First-principles data

Y3GaSe2 [Immm, orthorhombic] by PBEsol → unit-cell volume (12 atoms) 283.4 Å³, volume per atom 23.61 Å³